DFT results

formula & symmetry & case & functional & remark & result \\
\hline
orthorhombic ordered K1.5Na0.5Te & Ibam, #72 & - & HSE06 hybrid DFT & - & calculated minimum vertical gap between the valence and conduction bands 2.78 eV; bandgap calculated with spin–orbit coupling (SOC) 2.54 eV; calculated minimum direct band gap with spin-orbit coupling 2.54 eV \\
LaGa2Al4 & Cmmm & - & PET-OMAD-S (machine-learned potential) & - & formation energy -0.24 eV per atom \\
MgHf4Pd15 & P4/mmm & - & r2SCAN meta-GGA & - & formation energy -0.82 eV per atom \\
LaGaxIn1−xO3 (x = 0.75)–KxAg1−xNbO3 (x = 0.5) heterointerface (substrate: LaGa0.75In0.25O3(001)) & - & - & a dielectric-dependent hybrid + spin-orbit coupling & - & valence-band edge of LaGa0.75In0.25O3 above that of K0.5Ag0.5NbO3 -0.439 eV; calculated band gap of LaGa0.75In0.25O3 5.526 eV; calculated band gap of K0.5Ag0.5NbO3 2.718 eV \\
tetragonal CdZn2BeTe4 & I-42m, #121 & - & r2SCAN+rVV10 & - & crystal density 5.65 g/cm3; decomposition energy (negative if stable) 9 meV per atom; cohesive energy Ec 2.81 eV per atom \\
monoclinic Ca2CoNbO6 & P2_1/c, #14 & - & r2SCAN+U & - & elastic stiffness constant C11 318 GPa; elastic stiffness constant C12 149 GPa; elastic stiffness constant C13 112 GPa; elastic stiffness constant C22 315 GPa; elastic stiffness constant C23 106 GPa; elastic stiffness constant C33 365 GPa \\
monoclinic Rb2Tl3NpS6 & C2/m, #12 & - & r2SCAN+rVV10 shifted to the HSE06 gap & - & RI (long-wavelength limit) 2.61; high-frequency dielectric constant 6.80; refractive index at 589 nm 3.26; double refraction at long wavelengths 0.321; birefringence at a wavelength of 589 nm 0.749; threshold energy for direct absorption of 1 per micrometer 2.15 eV \\
anticotunnite Li2O & - & O-site C (C_O), under the most favorable growth conditions for the defect & r2SCAN with HSE06 band edges & further charges may be stable & energy of formation for net charge +4 with the electron chemical potential at the VBM -4.22 eV; energy of formation for net charge +3 with the electron chemical potential at the VBM -2.26 eV; energy of formation for net charge +2 with the electron chemical potential at the VBM -0.97 eV; energy of formation for net charge +1 with the electron chemical potential at the VBM 1.96 eV; energy of formation for net charge 0 with the electron chemical potential at the VBM 3.67 eV; energy of formation for net charge -1 with the electron chemical potential at the VBM 7.40 eV \\
orthorhombic CsSrI3 & Cmcm, #63 & - & r2SCAN+U, at the ground state's structure & - & estimated EC − E_5d(Ce³⁺) 1.82 eV \\
monoclinic ReRh2Pt2(21-1) surface & C2/m, #12 & - & r2SCAN meta-GGA & - & E_vac − EF 5.29 eV \\
V3Mn8In & P3m1 & - & r2SCAN meta-GGA & - & plasma frequency 1.17 eV; vF,rms 0.99 ×10⁵ m/s; ρ0λ product 38.4 ×10⁻¹⁶ Ω m²; ωp,min 1.11 eV; plasma frequency along the direction where it is highest 1.30 eV; ρ × λ (best axis) 32.0 ×10⁻¹⁶ Ω m² \\
RaMoF6 & R-3m & - & LMBJ & - & maximum site-projected spin moment 1.812 μ_B \\